| Formula | Space group | Case | Theory | Remark | Formation energy [eV] |
|---|---|---|---|---|---|
| triclinic Zr4Hf4Sc3 | P-1 | neutral V_Hf (next to 2 Hf, 5 Sc and 5 Zr), vs. pure elements, 44 atoms/cell | r2SCAN | - | 2.04 |
| trigonal Ga6ScY2 | P-31m | neutral Ga_Sc, vs. pure elements, 54 atoms/cell | PBEsol | doubtful | 2.67 |
| orthorhombic Ga2Mg5Ba | Immm | neutral V_Ba, vs. pure elements, 32 atoms/cell | vdW-DF-cx | doubtful: it includes the strain energy of another functional's geometry | 3.49 |
| orthorhombic AlIn5P4Sb2 | Pmm2 | neutral Al_Sb, vs. pure elements, 24 atoms/cell | r2SCAN+D3(BJ) | doubtful | 2.12 |
| hexagonal PdBaP | P-6m2 | neutral Ba_Pd, vs. pure elements, 24 atoms/cell | HSE06 | doubtful: it includes the strain energy of another functional's geometry | 1.92 |
| tetragonal CrHoO4 | I4122 | neutral V_O, under oxygen-rich conditions | r2SCAN+U | - | 3.96 |
| hexagonal SrP | P-62m | neutral V_Sr, under strontium-rich conditions | r2SCAN | - | 4.31 |
| trigonal Al5ScN6 | P3m1 | neutral V_Al (site 4 of 5), vs. pure elements, 48 atoms/cell | r2SCAN | - | 9.07 |
| tetragonal Cu4La4O4SSe3 | P4mm | neutral S_i, vs. pure elements, 32 atoms/cell | mBEEF | doubtful: it includes the strain energy of another functional's geometry | 1.59 |
| Zr7As4 | P-1 | neutral As interstitial, 44-atom cell, Zr-rich | LDA | doubtful: it includes the strain energy of another functional's geometry | 3.29 |
| cubic PuAcCs2O6 | Fm-3m | neutral V_Cs, under cesium-rich conditions | r2SCAN | - | 4.64 |
| orthorhombic B5PAs2Sb2 | Imm2 | neutral O_i, vs. pure elements, 50 atoms/cell | r2SCAN | - | -1.74 |
| tetragonal Bi2EuO4Cl | P4/mmm | neutral Bi_Eu, vs. pure elements, 32 atoms/cell | r2SCAN | doubtful: it includes the strain energy of another functional's geometry | 5.49 |
| CaScAu4Al2 | R-3m | neutral Ca vacancy, 32-atom cell, from the pure elements | HSE06 | doubtful: it includes the strain energy of another functional's geometry | 2.50 |
| hexagonal PdSrTe | P-6m2 | neutral Pd_Te (site 1 of 2), vs. pure elements, 36 atoms/cell | HSE06 | doubtful: it includes the strain energy of another functional's geometry | 2.77 |
| monoclinic Ti6C2NO3 | C2/m | neutral V_Ti (site 2 of 2), vs. pure elements, 36 atoms/cell | r2SCAN | - | 2.41 |